Calculated properties

PBEsol+DMFT at 600 K, paramagnetic run on Ca2FeMoO6 (space group P-1, No. 2), double counting: following, kelvin: 600 finished: computed energy gap of the paramagnetic state from dynamical mean-field theory = 0.0 eV, maximum persistent local moment μ_loc (one Cartesian component, paramagnetic DMFT) = 4.70 Bohr magnetons, largest single-axis instantaneous local moment from dynamical mean-field theory = 4.70 Bohr magnetons